Simulation summary

tetragonal diplatinum silicide, sulfur at an interstitial site by DFT (r2SCAN) (remark: with the framework broken) -> binding energy of one added S atom -3.30 eV